Q: What does r2SCAN give for HfAl8 [I4/mmm]?
A: The field gradient Vzz (Hf) is 0.32 ×10²¹ V/m², the field gradient's asymmetry (Hf) is 0.00, the quadrupole coupling size (Hf) is 26.0 MHz and the highest NQR line (Hf) is 5.56 MHz.

Q: What does Meep, on r2SCAN give for Sc6AsS5 [C2/m]?
A: The wire-grid extinction ratio at 365 nm is 12.0 dB and the wire-grid transmittance at 365 nm is 73 %.

Q: What does r2SCAN give for Y12Ru6Bi [Im-3]?
A: The computed band gap with spin-orbit coupling is 0.00 eV.

Task: estimate the r2SCAN result for La$_{2}$Pt$_{4}$In$_{3}$ intermetallic [Cmce].
Answer: field gradient Vzz (La) 7.47 ×10²¹ V/m², quadrupole coupling size (La) 37.2 MHz and highest NQR line (La) 7.82 MHz

Task: estimate the r2SCAN+rVV10 result for KLaSe$_{2}$ (potassium lanthanum selenide) [P6$_{3}$/mmc].
Answer: energy above hull 10 meV/atom, cohesive energy 4.73 eV/atom and density 4.36 g/cm³

Q: What does AM05 give for Sr$_{2}$Ni$_{4}$MgZn$_{5}$ intermetallic [Cmmm] (remark: doubtful: it includes the strain energy of another functional's geometry)?
A: The energy of mixing from SrNi2Zn3 and SrNi2Mg3 in the P6/mmm structure is -0.658 meV/atom.

Q: What does RPA@r2SCAN give for SrAgSb (strontium silver antimonide) [P$\bar{6}$m2]?
A: The formation energy is -0.77 eV per atom.

Q: What does r2SCAN give for ordered AlAs$_{0.8}$Sb$_{0.2}$ [Imm2] (keeping the Ga$_{5}$As$_{4}$Sb lattice)?
A: The computed smallest direct gap is 1.223 eV.

Task: estimate the r2SCAN result for TcAlGe (technetium aluminum germanide) [I4/mmm].
Answer: net magnetic moment 0.00 μB per atom

Task: estimate the r2SCAN+rVV10 result for AuGe3Te4 [Imm2].
Answer: unscreened plasma energy of free electrons 4.63 eV, least unscreened plasma energy over polarisations 3.43 eV, lowest plasmon 16.91 eV, plasmonic quality −ε1/ε2 at 633 nm 0.64, sunlight absorbed by an opaque piece 26 % and daylight through a 10 nm film 11 %

Task: estimate the r2SCAN+rVV10 with HSE06 band edges result for the $\mathrm{P_{i}}$ defect in molybdenite (molybdenum(IV) sulfide) [P6$_{3}$/mmc] (in the growth environment that most promotes this defect).
Answer: formation energy with Fermi level in mid gap 2.87 eV

Task: estimate the HSE06+D3 result for C$_{12}$H$_{8}$O$_{2}$S [C2/c].
Answer: computed band gap 3.82 eV

Q: What does r2SCAN give for Fr$_{3}$YbF$_{6}$ (francium ytterbium fluoride) [R$\bar{3}$m]?
A: The magnetisation is 0.045 T.

Q: What does HSE06 give for interstitial Ar in 4H-SiC [P63mc]?
A: The transition level above valence band (+2/+1) is 1.43 eV, the transition level below conduction band (+2/+1) is 1.72 eV, the transition level above valence band (+1/0) is 1.65 eV and the transition level below conduction band (+1/0) is 1.49 eV.

Q: What does r2SCAN give for Ca$_{3}$AuIn$_{3}$Sn$_{2}$ intermetallic [P$\bar{6}$2m]?
A: The colour CIELAB (L*) is 83, the colour CIELAB (a*) is -3, the colour CIELAB (b*) is 7 and the colour CIELAB (C*) is 7.

Q: What does r2SCAN+rVV10 give for Sr$_{2}$AuAs (strontium gold arsenide) [R$\bar{3}$m]?
A: The energy above hull is 107 meV/atom, the cohesive energy is 3.72 eV/atom, the density is 5.86 g/cm³ and the formation energy with spin-orbit coupling is -1.005 eV/atom.

Task: estimate the r2SCAN result for Ba$_{3}$Sr$_{2}$CaO$_{6}$ (barium strontium calcium oxide) [C2/m].
Answer: shear modulus 46.9 GPa, Young's modulus 119 GPa, Poisson ratio 0.27, density 5.40 g/cm³, hydrostatic bulk modulus 84.7 GPa and universal anisotropy index 0.04

Task: estimate the r2SCAN+rVV10 result for YIn$_{5}$I$_{8}$ (yttrium indium iodide) [C2].
Answer: energy above hull 52 meV/atom, cohesive energy 2.87 eV/atom, density 5.09 g/cm³ and formation energy with spin-orbit coupling -0.767 eV/atom

Q: What does r2SCAN give for La$_{3}$Pd$_{4}$Ge$_{2}$ (lanthanum palladium germanide) [C2/m]?
A: The electrons per atom (filled shells, Ge 4s) is 1.4, the band centre from the Fermi level (filled shells, Ge 4s) is -8.59 eV, the electrons per atom (filled shells, Ge 4p) is 2.9 and the band centre from the Fermi level (filled shells, Ge 4p) is -2.34 eV.

Task: estimate the r2SCAN shifted to the HSE06 gap result for Y$_{2}$W$_{2}$O$_{9}$ (yttrium tungsten oxide) [Pbcn].
Answer: refractive index at long wavelengths 2.12, electronic permittivity 4.48, refractive index at 589 nm 2.17, birefringence at long wavelengths 0.074, birefringence at 589 nm 0.085 and Abbe number 27

Q: What does r2SCAN give for ScTi$_{2}$NiCu$_{2}$Al$_{3}$ [Amm2]?
A: The nearest neighbours (Cu–Al) is 2.39 Å, the nearest neighbours (Ni–Al) is 2.43 Å, the nearest neighbours (Ti–Ni) is 2.57 Å and the nearest neighbours (Sc–Ni) is 2.69 Å.

Q: What does r2SCAN give for ZrCu$_{6}$Zn$_{6}$ intermetallic [Immm]?
A: The permittivity at 633 nm (ε1) is -13 and the permittivity at 633 nm (ε2) is 15.

Q: What does r2SCAN give for Li$_{4}$MnTi$_{3}$S$_{8}$ (lithium manganese titanium sulfide) [R$\bar{3}$m]?
A: The volume is 16.4 Å³ per atom.

Q: What does r2SCAN give for Ti$_{3}$PdAl$_{2}$ intermetallic [Cmmm]?
A: The plasma frequency is 3.08 eV, the rms Fermi velocity is 3.42 ×10⁵ m/s, the resistivity times mean free path is 19.9 ×10⁻¹⁶ Ω m², the lowest plasma frequency is 2.72 eV, the highest plasma frequency is 3.48 eV and the resistivity times mean free path along best axis is 14.1 ×10⁻¹⁶ Ω m².

Q: What does r2SCANh, of the electrons alone, at long wavelengths give for bismuth orthoniobate [Cc]?
A: The birefringence is 0.077 and the refractive index is 2.315.

Task: estimate the HSE06 result for AgSb(SO$_{4}$)$_{2}$ [R$\bar{3}$].
Answer: computed least direct gap 4.91 eV, computed band gap with spin-orbit coupling 4.67 eV and computed least direct gap with spin-orbit coupling 4.83 eV

Q: What does r2SCAN give for BaRh$_{2}$Ga intermetallic [R$\bar{3}$m]?
A: The interband ε2 (3 eV) is 12 and the interband ε2 (5 eV) is 2.9.

Q: What does HSE06 give for the $\mathrm{V_{Ca}}$ defect in CaAl$_{2}$SiO$_{6}$ [Cc] (remark: further charges may be stable)?
A: The transition level below conduction band (+2/+1) is 5.88 eV, the transition level below conduction band (+1/-1) is 5.78 eV, the transition level above valence band (-1/-2) is 1.80 eV and the transition level below conduction band (-1/-2) is 4.85 eV.

Q: What does HSE06 give for Cu substituting for Zn (site 2 of 3) in Mg2Zn5O7 [Immm] (10% Cu)?
A: The computed widest gap near the Fermi level is 3.274 eV, the computed gap between filled and empty levels is 3.274 eV, the net spin moment of the cell is 1 μB and the largest spin moment on one atom is 0.727 μB.

Task: estimate the r2SCAN result for MgCu2In2 [P-3m1].
Answer: elastic constant (C11) 125 GPa, elastic constant (C12) 53.2 GPa, elastic constant (C13) 37.4 GPa, elastic constant (C33) 225 GPa, elastic constant (C44) 44.7 GPa and elastic constant (C14) -2.9 GPa

Task: estimate the r2SCAN result for Fe$_{5}$Ga$_{2}$Al intermetallic [I4/mmm].
Answer: nearest neighbours (Fe–Ga) 2.53 Å, nearest neighbours (Fe–Al) 2.54 Å and nearest neighbours (Fe–Fe) 2.54 Å

Task: estimate the r2SCAN result for copper metagermanate [P$\bar{1}$].
Answer: distance to the next valence band of its spin 0.01 eV